r2SCAN run on FeLaSi [No. 62] finished: average Bader volume per La atom = 21.5 Å^3, average Bader volume per Fe atom = 15.4 Å^3, average Bader volume per Si atom = 21.9 Å^3
r2SCAN run on Au₄MgSrZn₂ [No. 166] finished: enthalpy of formation = -0.48 eV per atom